{"compound": "La(CN2)Br", "space_group": "#11", "system": "calculated at 300 K", "method": "DFT (r2SCAN)", "grain-interior phonon thermal conductivity parallel to a at 100 nm grain size [W/mK]": 3.5, "intragranular κ_lat along the b axis (grain size 100 nm) [W/mK]": 3.1, "c-axis κph within one 100 nm crystallite [W/mK]": 2.3}